Simulation summary

crystal & space group & method & result \\
\hline
Cu3Zn3As4O16 & P21/c & HSE06 & theoretical direct band gap 3.92 eV \\
Re2K3OBr10 & I422 & r²SCAN+rVV10 & mean Bader atomic volume of potassium 21.6 Å^3; mean Bader atomic volume of rhenium 13.9 Å^3; mean Bader atomic volume of oxygen 12.4 Å^3; mean Bader atomic volume of bromine 36.3 Å^3 \\